{"compound": "HfTa₂ZrSi₄", "space_group": "Pmm2", "method": "SevenNet-l3i5 (machine-learned potential)", "remark": "doubtful: it relaxed to a cell whose proportions differ from the given one's by over 8%", "unit cell volume [Å³]": 142.8, "number of formula units Z": 1, "volume per atom [Å³]": 17.85}
{"compound": "Zn₄SeTe₃", "space_group": "I-42m", "method": "HISS+SOC", "cell volume (16 atoms) [Å³]": 431.5}
{"compound": "VSn₂Se₄Te₂", "space_group": "C2/m", "method": "r²SCAN+rVV10", "remark": "not the ground state", "volume of the conventional unit cell (18 atoms) [Å³]": 465.5, "volume per atom [Å³]": 25.86}
{"compound": "Nb6AuIn", "space_group": "P4/mmm", "method": "DFT (r2SCAN)", "conventional cell volume [Å³]": 146.5, "number of atoms in the cell": 8}